Computed values

Compound; Space group; Method; Theoretical Eg (nonpolar reference) [eV]
monoclinic C2H8BiGeNS4; P21; r²SCAN+rVV10; 2.16
κ-aluminum oxide; -; DFT (r2SCAN); 5.81
LiBrO4·3H2O; P63mc; r²SCAN+rVV10; 0.45
monoclinic Gd4Al4O11; Pm; DFT (r2SCAN); 0.56
monoclinic SrAlSiN3; P21; DFT (r2SCAN); 2.88
La2Zr2O7; Cmc21; DFT (r2SCAN); 4.03